| Crystal | Symmetry | Theory | Result | observed |
|---|---|---|---|---|
| Pt5AlSi | P4/mmm | hybrid DFT (HSE06) | elastic modulus C33 358.1 GPa; elastic modulus C44 98.60 GPa; Poisson's ratio (Hill) 0.323; isotropic aggregate V_P 4.737 km s⁻¹; speed of sound (shear waves, polycrystal) 2.422 km s⁻¹; Debye temperature from elastic constants 327.9 K | - |
| alpha-CsCl | Pm-3m | rVV10 | elastic modulus C33 40.5 GPa; elastic modulus C44 11.1 GPa; elastic modulus C66 11.1 GPa | C44 8.04 GPa (CsCl type, single crystal, 298 K, adiabatic) |
| TiMoN | No. 157 | DFT-PBEsol | elastic modulus C33 455.9 GPa; elastic modulus C44 151.3 GPa; Poisson's ratio (Hill) 0.265; isotropic aggregate V_P 8.059 km s⁻¹; speed of sound (shear waves, polycrystal) 4.559 km s⁻¹; Debye temperature from elastic constants 663.0 K | - |
| YNi2TaO6 | No. 146 | DFT (r2SCAN) | elastic modulus C33 227.5 GPa; elastic modulus C44 77.78 GPa; largest local magnetic moment (spin contribution) 1.624 Bohr magnetons; Poisson's ratio (Hill) 0.319; isotropic aggregate V_P 6.082 km s⁻¹; speed of sound (shear waves, polycrystal) 3.136 km s⁻¹ | - |
| RuTi3Al4 | No. 123 | DFT-PBEsol | elastic modulus C33 153.4 GPa; elastic modulus C44 116.3 GPa; Poisson's ratio (Hill) 0.321; isotropic aggregate V_P 6.652 km s⁻¹; speed of sound (shear waves, polycrystal) 3.414 km s⁻¹; Debye temperature from elastic constants 460.1 K | - |
| SnGeSeTe | R3m | DFT-PBEsol | elastic modulus C33 54.53 GPa; elastic modulus C44 39.02 GPa; Poisson's ratio (Hill) 0.228; isotropic aggregate V_P 3.642 km s⁻¹; speed of sound (shear waves, polycrystal) 2.163 km s⁻¹; Debye temperature from elastic constants 239.6 K | - |
| chalcopyrite ZnSnAs2 | - | optB86b-vdW | elastic modulus C33 86.0 GPa; elastic modulus C44 40.9 GPa; elastic modulus C66 41.0 GPa | - |
| NdScO3 | Pnma | optB86b-vdW | elastic modulus C33 281 GPa; elastic modulus C44 86.5 GPa; elastic modulus C66 103 GPa | - |